A dilute Nb solute in W5Si3 [I4/mcm] was studied in r2SCAN meta-GGA (remark: it replaces W; with a chemical potential of 0.0 eV for the replaced atom), where its solution energy E_sol (elemental solute reference) equals -1.07 eV. Within EAM (force field), rhombohedral Ti₂CoAl₂ intermetallic [R3m] (remark: without LO-TO splitting) is found to have a highest phonon wavenumber at q = 0 (without LO–TO splitting) of 287 cm-1. cubic Zn₄Te₃O [P4̄3m] was studied in r2SCAN meta-GGA, where its V/N equals 23.4 Å3/atom. Within r2SCAN meta-GGA, cubic LaScMgIn intermetallic [F4̄3m] is found to have a Re ε_r at 633 nm wavelength of -1.8 and an imaginary dielectric function ε_2(633 nm) of 24. orthorhombic CsTi₃Bi₃ intermetallic [Immm] (j: 0.1, double counting: fixed, bands: pbesol, kelvin: 600) was studied in PBEsol+DMFT at 600 K with J = 0.1 eV and a fixed double counting, where its DMFT magnetic-ion character of the band-edge states (lesser of the two edge values, 0 if there is no gap or a broad band defines it) equals 0.00 %. Within PET-OMat-S (machine-learned potential), hexagonal Zr₆GaSi (zirconium gallium silicide) [P6̄m2] is found to have a V/N of 20.4 Å3/atom. cubic Rb₄CaCd₃Br₁₂ (rubidium calcium cadmium bromide) [Im3̄m] was studied in r2SCAN+rVV10 shifted to the HSE06 gap, where its refractive index in the long-wavelength limit equals 1.83, its optical dielectric constant equals 3.36, its index of refraction n for 589 nm light equals 1.89, its Abbe number V_d equals 21, its direct absorption edge (α = 1 μm⁻¹) equals 3.49 eV and its computed onset–gap separation (E_onset − E_gap) equals 0.53 eV. Within r2SCAN+U+rVV10, monoclinic MgInTiCl₆ (magnesium indium titanium chloride) [Cc] is found to have an In quadrupolar coupling constant C_Q (absolute value) of 35.5 MHz, a highest NQR transition frequency for In of 5.91 MHz, an electric field gradient V_zz at Ti of 8.67 ×10²¹ V/m², a Ti-site field-gradient asymmetry parameter of 0.43, a Ti quadrupolar coupling constant C_Q (absolute value) of 51.8 MHz and a highest NQR transition frequency for Ti of 10.9 MHz. Within r2SCAN meta-GGA, orthorhombic BaSrCa₃ intermetallic [Cmcm] is found to have a mass density of 2.31 g/cm^3. trigonal Sb₂Se [P3̄m1] was studied in r2SCAN+rVV10, where its Re ε_r at 633 nm wavelength equals 14 and its imaginary dielectric function ε_2(633 nm) equals 38. Within r2SCAN meta-GGA, a triclinic GeSe₂S(101̄) slab [P1̄] is found to have a γ_surf of 0.05 J m⁻². Ra2NiCl6 [Fm-3m] was studied in r2SCAN+U+rVV10, where its mean atoms-in-molecules (AIM) charge on Ra equals 1.67 e, its mean atoms-in-molecules (AIM) charge on Ni equals 1.14 e and its mean atoms-in-molecules (AIM) charge on Cl equals -0.75 e. cubic CePuAl₄ intermetallic [F4̄3m] was studied in r2SCAN meta-GGA, where its unscreened intraband plasma energy equals 3.52 eV, its position of the lowest plasmon resonance equals 14.02 eV, its −ε′/ε″ (633 nm) equals 0.02, its solar-weighted absorptance of an optically thick sample equals 39 %, its light transmittance τ_v of a 10 nm layer equals 21 % and its absorptive part ε_2 of the interband dielectric function averaged from 800 to 2500 nm equals 52. tetragonal MgRh₂PdB (magnesium rhodium palladium boride) [P4/mmm] was studied in HSE06 hybrid DFT (remark: without LO-TO splitting), where its highest phonon wavenumber at q = 0 (without LO–TO splitting) equals 537 cm-1. Valence-band holes in rhombohedral Bi₂Sb₂S₃ [R3̄m] was studied in r2SCAN + SOC (remark: The undoped crystal's own electrons and holes change the coefficient by 10 μV/K or more up to 10¹⁸ per cm³ at 300 K, up to 10²⁰ at 600 K and up to 10²⁰ at 900 K, and the second set's often at heavier doping and lower temperature too. Those values, of which some even have their sign reversed, hang on the gap, and on giving electrons and holes the same relaxation time. r2SCAN usually makes a gap too narrow. HSE06 gives these bands a gap of 0.20 eV), where its S at carrier concentration 1e+18 cm⁻³ and T = 600 K equals -11 μV K⁻¹, its S at carrier concentration 1e+19 cm⁻³ and T = 600 K equals 91 μV K⁻¹, its S at carrier concentration 1e+20 cm⁻³ and T = 600 K equals 180 μV K⁻¹ and its S at carrier concentration 1e+21 cm⁻³ and T = 600 K equals 45 μV K⁻¹. 10H-SiC [P3m1] (uniaxial strain ∥ [0001]: -1%) was studied in GFN1-xTB (tight binding), where its strain energy per atom equals 1.520 meV per atom and its stress along the uniaxial loading direction (positive for tension) equals -4.317 GPa. MnP-type NiGe (+1.6% (010) biaxial strain, out-of-plane dimension fixed) was studied in r2SCAN+SOC, where its near-Fermi-level density of states (DOS, window half-width ≈ 0.2 eV) equals 0.324 states/eV per atom, its strain energy per atom equals 6.366 meV per atom and its direction-averaged in-plane stress σ_ip (positive for tension) equals 4.646 GPa. F substituting for N (FN) in Al₃NO₃ glass (avg. over sites) was studied in HSE06 hybrid DFT (remark: this method failed its lab check in oxides; a learned potential made the glass), where its transition level ε(+/2+) measured from the VBM equals 3.83 eV, its transition level ε(+/2+) measured down from the CBM equals 0.74 eV, its transition level ε(0/+) measured from the VBM equals 2.86 eV, its transition level ε(0/+) measured down from the CBM equals 1.71 eV, its transition level ε(0/2+) measured from the VBM equals 3.35 eV and its transition level ε(0/2+) measured down from the CBM equals 1.22 eV. tetragonal NbFeSn₂ intermetallic [I4mm] was studied in r2SCAN meta-GGA, where its Fe spin moment magnitude (with SOC) equals 2.27 μ_B. monoclinic Zr₆Mn₇ intermetallic [C2/m] was studied in r2SCAN meta-GGA (remark: the magnetic order is undecided), where its largest atomic magnetic moment equals 3.38 μ_B, its saturation magnetisation μ_0M_s equals 0.34 T and its spin polarization ratio at the Fermi energy (absolute value) equals 10 %. Within DFT (PBEsol), rhombohedral Sc₂Mg₁₂N₃ (scandium magnesium nitride) [R3̄m] is found to have a lowest principal resistivity ρ_min at 300 K (phonon scattering only) of 6.88 μΩ cm, a maximum-to-minimum directional resistivity ratio of 105.60, a phonon-limited electrical resistivity at 77 K from the Ziman formula of 1.23 μΩ cm, a temperature coefficient of the phonon-limited resistivity at 300 K of 0.382 % per K, a Drude scattering time τ at 300 K of 20.0 fs and an unscreened plasma energy ħω_p calculated with the PBEsol functional of 4.88 eV. Within r2SCAN meta-GGA, the 119Sn Mössbauer resonance in rhombohedral Ca₉Sn₅ intermetallic [R3̄] is found to have a site-averaged isomer shift δ_IS (CaSnO₃ or SnO₂ reference) of 1.85 mm/s. orthorhombic Y₂GaAl₃ intermetallic [Pmm2] was studied in r2SCAN meta-GGA, where its mean atoms-in-molecules (AIM) charge on Y equals 1.47 e, its mean atoms-in-molecules (AIM) charge on Ga equals -1.89 e and its mean atoms-in-molecules (AIM) charge on Al equals -0.35 e. Within r2SCAN meta-GGA, delafossite CuTaN₂ [R3̄m] is found to have an optical dielectric constant of 13.4, an ionic dielectric constant of 124, a real part of the refractive index of 3.66, a Δn of 0.406, an optical reflectivity at photon energies below E_g of 0.325 and an electronic polarizability of 9.50 Å³ per formula unit.